First-principles data

- Ba2GeSe2S2 in Ama2: a thermal average over PBEsol's bands (fitted to HSE06's, with spin-orbit coupling) HSE06 conductivity effective mass of electrons 0.647 mₑ, m*h,cond (HSE06 bands) 1.012 mₑ